When the (0001) surface of K6Na3AlSb4 (P63/mmc) (ending in half a plane of K over Na3AlSb3, from the bulk band edges) is calculated with hybrid DFT (HSE06), the surface electron affinity (EA) is 1.38 eV.

We ran DFT (r2SCAN) on the (112) surface of Cu4TiSe4 (I-42m) (ending in 4 Cu over 4 Se, from the bulk band edges) and found that its surface electron affinity (EA) is 3.85 eV.

When the (100) surface plane of RbAgHgTe2 (C2/m) (t_film = 6.9 Å) is calculated with DFT (PBEsol), the surface electron affinity (EA) is 3.20 eV.

We ran hybrid DFT (HSE06) on the (201) surface of brannerite-type ZnV2O6 (C2/m) (ending in O over O, from the bulk band edges) and found that its surface electron affinity (EA) is 5.67 eV.

We ran hybrid DFT (HSE06) on the (0001) surface plane of SmH3 (samarium(III) hydride) (P-3c1) (3 H termination above H, from the bulk band edges) (remark: 4f levels left out) and found that its surface electron affinity (EA) is 4.33 eV.

When the (10-1) surface plane of Ga4NbO8 (C2/m) (O termination above Ga, O and Ga, from the bulk band edges) is calculated with DFT (r2SCAN), the surface electron affinity (EA) is 3.97 eV.

When the (110) surface plane of Fe2TiSi (Fm-3m) (Fe2TiSi termination above Fe2TiSi, from the bulk band edges) is calculated with hybrid DFT (HSE06), the surface electron affinity (EA) is 2.74 eV.

We ran DFT (PBEsol) on the (11-20) surface plane of InAl3As2Sb2 (R3m) (t_film = 6.4 Å) and found that its surface electron affinity (EA) is 4.91 eV.